## MnCu5Al2 (P4/mmm)
r2SCAN results
magnetic moment: 0.00 μB per atom

## Ni3Bi2Se2 (R-3m)
r2SCAN results
field gradient Vzz (Ni): 0.88 ×10²¹ V/m²
field gradient's asymmetry (Ni): 0.65
quadrupole coupling size (Ni): 3.46 MHz
highest NQR line (Ni): 1.85 MHz
field gradient Vzz (Se): 0.79 ×10²¹ V/m²
field gradient's asymmetry (Se): 0.00

## Ti3Co5 (Cmmm)
r2SCAN results
shear modulus: 81 GPa
Young's modulus: 210 GPa

## Ba4PtSBr2 (P2/m)
r²SCAN+rVV10 results
electrons per atom (filled shells, Ba 5p): 6.0
band centre from the Fermi level (filled shells, Ba 5p): -14.59 eV
electrons per atom (filled shells, Pt 5d): 9.5
band centre from the Fermi level (filled shells, Pt 5d): -3.15 eV
electrons per atom (filled shells, S 3p): 5.4
band centre from the Fermi level (filled shells, S 3p): -3.95 eV